compound, space group, method, formation energy [eV/atom], observed
LaSbAs2, Cm, r²SCAN+rVV10, -0.92, -
SrPdAuGa₂, "P4/nmm, no. 129", r2SCAN, -0.68, -
HoCoSn, "Pnma, no. 62", r2SCAN, -0.51, -
cubic NiO, -, r²SCAN+U, -1.23, "formation enthalpy = -244 kJ/mol, or -1.26 eV/atom (298 K)"
Co4Ge5, C2/m, r2SCAN, -0.02, -
LiNb6O12, P21/c, r²SCANh, -2.70, -
Ag₂ZnGeSeS₃, "Cm, no. 8", PBEsol, -0.34, -
BaCaNi, "C2/m, no. 12", r²SCAN+rVV10, 0.03, -